{"formula": "CaLaRh4Ge4", "sg": "P4/mmm, #123", "xc": "DFT-r2SCAN", "modulus of rigidity [GPa]": 65.1, "tensile modulus [GPa]": 165, "Poisson ratio (ν)": 0.27, "ρ [g/cm^3]": 8.01, "bulk modulus under hydrostatic loading [GPa]": 119, "universal anisotropy index A^U": 0.27}
{"formula": "ZrRhCu", "sg": "Cmcm, #63", "xc": "DFT-r2SCAN", "modulus of rigidity [GPa]": 53.2, "tensile modulus [GPa]": 144, "Poisson ratio (ν)": 0.36, "ρ [g/cm^3]": 8.86, "bulk modulus under hydrostatic loading [GPa]": 168, "universal anisotropy index A^U": 0.32}
{"formula": "rock salt ZrC", "sg": "Fm-3m, #225", "measured": "shear modulus 173 GPa (298 K), Young's modulus 400 GPa (ceramic, typical value)", "xc": "DFT-r2SCAN", "modulus of rigidity [GPa]": 171.7, "tensile modulus [GPa]": 413}
{"formula": "SrRh2Ga9", "sg": "P6/mmm", "xc": "DFT-r2SCAN", "modulus of rigidity [GPa]": 44.4, "tensile modulus [GPa]": 113, "Poisson ratio (ν)": 0.27, "ρ [g/cm^3]": 6.90, "bulk modulus under hydrostatic loading [GPa]": 81.0, "universal anisotropy index A^U": 0.18}
{"formula": "ThCuPO", "sg": "P4/nmm, #129", "xc": "DFT-r2SCAN", "modulus of rigidity [GPa]": 80.5, "tensile modulus [GPa]": 204, "Poisson ratio (ν)": 0.27, "ρ [g/cm^3]": 9.04, "bulk modulus under hydrostatic loading [GPa]": 144, "universal anisotropy index A^U": 0.24}
{"formula": "Ti5VIr6", "sg": "Immm, #71", "xc": "DFT-r2SCAN", "modulus of rigidity [GPa]": 109, "tensile modulus [GPa]": 284, "Poisson ratio (ν)": 0.31, "ρ [g/cm^3]": 13.6, "bulk modulus under hydrostatic loading [GPa]": 245, "universal anisotropy index A^U": 0.33}
{"formula": "Dy5Hg2Bi", "sg": "I4/mcm, #140", "xc": "DFT-r2SCAN", "modulus of rigidity [GPa]": 33, "tensile modulus [GPa]": 85}
{"formula": "CdPt3O6", "sg": "Cmmm, #65", "xc": "DFT-r2SCAN", "modulus of rigidity [GPa]": 77, "tensile modulus [GPa]": 207}
{"formula": "Zr2Zn2C", "sg": "R-3m, #166", "xc": "DFT-r2SCAN", "modulus of rigidity [GPa]": 55.9, "tensile modulus [GPa]": 141, "Poisson ratio (ν)": 0.26, "ρ [g/cm^3]": 6.53, "bulk modulus under hydrostatic loading [GPa]": 91.7, "universal anisotropy index A^U": 2.3}
{"formula": "niningerite (MgS)", "measured": "density 2.66 g/cm³ (calculated from X-ray cell), bulk modulus 78.9 GPa", "xc": "DFT-r2SCAN", "modulus of rigidity [GPa]": 57.5, "tensile modulus [GPa]": 139, "Poisson ratio (ν)": 0.21, "ρ [g/cm^3]": 2.66, "bulk modulus under hydrostatic loading [GPa]": 79.7, "universal anisotropy index A^U": 0.01}
{"formula": "La9Co2Bi9", "sg": "I4/mmm, #139", "xc": "DFT-PBEsol", "modulus of rigidity [GPa]": 27, "tensile modulus [GPa]": 70}
{"formula": "marcasite-type CoAs2", "xc": "DFT-r2SCAN", "modulus of rigidity [GPa]": 101, "tensile modulus [GPa]": 244}
{"formula": "NiZnP", "sg": "F-43m, #216", "xc": "DFT-r2SCAN", "modulus of rigidity [GPa]": 25.8, "tensile modulus [GPa]": 72.9, "Poisson ratio (ν)": 0.42, "ρ [g/cm^3]": 6.39, "bulk modulus under hydrostatic loading [GPa]": 144, "universal anisotropy index A^U": 0.10}
{"formula": "BaNiZn2", "sg": "Cmcm, #63", "xc": "DFT-r2SCAN", "modulus of rigidity [GPa]": 24.6, "tensile modulus [GPa]": 63.5, "Poisson ratio (ν)": 0.29, "ρ [g/cm^3]": 6.30, "bulk modulus under hydrostatic loading [GPa]": 49.3, "universal anisotropy index A^U": 0.51}
{"formula": "Sc4Rh3Pd", "sg": "R-3m", "xc": "DFT-r2SCAN", "modulus of rigidity [GPa]": 28.3, "tensile modulus [GPa]": 79.7, "Poisson ratio (ν)": 0.41, "ρ [g/cm^3]": 7.32, "bulk modulus under hydrostatic loading [GPa]": 142, "universal anisotropy index A^U": 3.7}
{"formula": "CdGaSbS", "sg": "Pca2_1, #29", "xc": "r2SCAN+rVV10", "modulus of rigidity [GPa]": 25, "tensile modulus [GPa]": 65}
{"formula": "Y4Ru3Pd", "sg": "P4/mmm, #123", "xc": "DFT-r2SCAN", "modulus of rigidity [GPa]": 45.6, "tensile modulus [GPa]": 121, "Poisson ratio (ν)": 0.32, "ρ [g/cm^3]": 7.98, "bulk modulus under hydrostatic loading [GPa]": 114, "universal anisotropy index A^U": 0.22}
{"formula": "IrSiSe", "sg": "P2_1/c, #14", "xc": "DFT-r2SCAN", "modulus of rigidity [GPa]": 95.2, "tensile modulus [GPa]": 238, "Poisson ratio (ν)": 0.25, "ρ [g/cm^3]": 9.55, "bulk modulus under hydrostatic loading [GPa]": 156, "universal anisotropy index A^U": 0.32}
{"formula": "gamma-FeSi2", "measured": "FeSi2 (Cmce): Young's modulus 205 GPa, bulk modulus 243.5 GPa; FeSi2 (β, orthorhombic, Cmce): density 4.93 g/cm³ (X-ray)", "xc": "DFT-r2SCAN", "modulus of rigidity [GPa]": 36.5, "tensile modulus [GPa]": 101, "Poisson ratio (ν)": 0.39, "ρ [g/cm^3]": 4.80, "bulk modulus under hydrostatic loading [GPa]": 150, "universal anisotropy index A^U": 0.93}
{"formula": "Th2SbTe", "sg": "Fm-3m, #225", "xc": "r2SCAN+rVV10", "modulus of rigidity [GPa]": 54, "tensile modulus [GPa]": 134}
{"formula": "AgMn(PO4)2", "sg": "P-1", "xc": "r2SCAN+U", "modulus of rigidity [GPa]": 36.1, "tensile modulus [GPa]": 79.6, "Poisson ratio (ν)": 0.10, "ρ [g/cm^3]": 3.88, "bulk modulus under hydrostatic loading [GPa]": 22.8, "universal anisotropy index A^U": 4.0}
{"formula": "BaAu2As4", "sg": "Fddd", "xc": "r2SCAN+rVV10", "modulus of rigidity [GPa]": 13.6, "tensile modulus [GPa]": 37.0, "Poisson ratio (ν)": 0.36, "ρ [g/cm^3]": 7.91, "bulk modulus under hydrostatic loading [GPa]": 40.1, "universal anisotropy index A^U": 4.9}
{"formula": "Zn3MnS4", "sg": "P-4m2, #115", "xc": "DFT-r2SCAN", "modulus of rigidity [GPa]": 30, "tensile modulus [GPa]": 79}
{"formula": "Ti4ZnN2", "sg": "Cmcm, #63", "xc": "DFT-r2SCAN", "modulus of rigidity [GPa]": 124, "tensile modulus [GPa]": 306}
{"formula": "LuSeI", "sg": "Pmmn, #59", "xc": "r2SCAN+rVV10", "modulus of rigidity [GPa]": 17.4, "tensile modulus [GPa]": 41.5, "Poisson ratio (ν)": 0.19, "ρ [g/cm^3]": 6.33, "bulk modulus under hydrostatic loading [GPa]": 15.2, "universal anisotropy index A^U": 3.0}
{"formula": "LiSn2Te3", "sg": "P-3m1, #164", "xc": "r2SCAN+rVV10", "modulus of rigidity [GPa]": 18, "tensile modulus [GPa]": 47}
{"formula": "Co4Ni4Cu", "sg": "I4/mmm, #139", "xc": "DFT-r2SCAN", "modulus of rigidity [GPa]": 84, "tensile modulus [GPa]": 223}
{"formula": "ScZrMn4", "sg": "F-43m, #216", "xc": "DFT-r2SCAN", "modulus of rigidity [GPa]": 76.2, "tensile modulus [GPa]": 170, "Poisson ratio (ν)": 0.12, "ρ [g/cm^3]": 5.99, "bulk modulus under hydrostatic loading [GPa]": 74.0, "universal anisotropy index A^U": 0.07}
{"formula": "Ca3CoRhO6", "sg": "P-1, #2", "xc": "r2SCAN+U", "modulus of rigidity [GPa]": 56.4, "tensile modulus [GPa]": 147, "Poisson ratio (ν)": 0.31, "ρ [g/cm^3]": 4.81, "bulk modulus under hydrostatic loading [GPa]": 126, "universal anisotropy index A^U": 0.42}
{"formula": "La3AgSiS7", "sg": "P6_3, #173", "xc": "DFT-r2SCAN", "modulus of rigidity [GPa]": 34, "tensile modulus [GPa]": 87}
{"formula": "C4H5ON2Br", "sg": "P-1, #2", "xc": "r2SCAN+rVV10", "modulus of rigidity [GPa]": 5.5, "tensile modulus [GPa]": 14.5, "Poisson ratio (ν)": 0.31, "ρ [g/cm^3]": 2.12, "bulk modulus under hydrostatic loading [GPa]": 11.7, "universal anisotropy index A^U": 5.1}
{"formula": "In2GeI8", "sg": "C2/m", "xc": "r2SCAN+rVV10", "modulus of rigidity [GPa]": 6, "tensile modulus [GPa]": 15}